Computed values

Task: estimate the r²SCAN result for CoAuS2 (01-15) (space group R-3m) (top layer a half layer of Au, then S, from the bulk band edges).
Answer: surface electron affinity χ 4.92 eV

Task: estimate the HSE result for Cu2Ga2SeS3 (1 1 -1) (space group C2) (top layer CuGaSeS, then GaS2, from the bulk band edges).
Answer: surface electron affinity χ 3.99 eV

Q: What does r2SCAN+rVV10 give for AuAlSe2 (1 0 1) (space group P42/m) (top layer Se, then AlSe, from the bulk band edges)?
A: The surface electron affinity χ is 3.52 eV.

Task: estimate the HSE result for C10H18Cu2N4O10 (0 1 -1) (space group P-1) (top layer H, then H, a half layer of H and N, from the bulk band edges).
Answer: surface electron affinity χ 2.28 eV

Q: What does HSE give for V2SiO4 (1 1 0) (space group Pnma) (top layer 2 O, then SiO, O, V and 2 V, from the bulk band edges)?
A: The surface electron affinity χ is 2.17 eV.

Q: What does HSE give for Y3InO6 (21-34) (space group R-3) (top layer Y2O2, then O, from the bulk band edges)?
A: The surface electron affinity χ is 1.00 eV.

Task: estimate the r²SCAN result for the (11-20) surface of BaOsF6 (space group R-3m) (11.3 Å film).
Answer: surface electron affinity χ 5.29 eV

Q: What does HSE give for Pb3CdTe4 (11-20) (space group R-3m) (film thickness 4.5 Å)?
A: The surface electron affinity χ is 3.60 eV.

Task: estimate the HSE result for an ultrathin sheet of ScGeBiTe4 (under an in-plane biaxial strain of +1.5%) (remark: doubtful).
Answer: electron affinity χ 5.07 eV

Q: What does GGA-PBEsol give for the (100) surface of BeGeN2 (space group Pna21) (7.7 Å film)?
A: The surface electron affinity χ is 4.20 eV.

Q: What does r²SCAN give for BaY2PtO5 (1 0 1) (space group P4/mbm) (top layer Y, then O, from the bulk band edges)?
A: The surface electron affinity χ is 1.17 eV.

Task: estimate the r2SCAN+rVV10 result for C12H10O2PbS2 (1 0 1) (space group P21/c) (top layer H, then a half layer of H4C2O2, 2 C and H, from the bulk band edges).
Answer: surface electron affinity χ 3.70 eV